Simulation summary

formula  space group  method  result
PuSc₂Li₃Te₆  C2/m  r²SCAN+rVV10 shifted to the HSE06 gap  refractive index at 589 nm (nearly perpendicular to the ab plane) 3.15; refractive index at 589 nm (at 37° from b) 3.90; refractive index at 589 nm (at 38° from a) 3.95
In₂HgS₄  Fd-3m  HSE06 + spin-orbit coupling  undoped Seebeck coefficient with scattering by density of states (900 K) -684 μV/K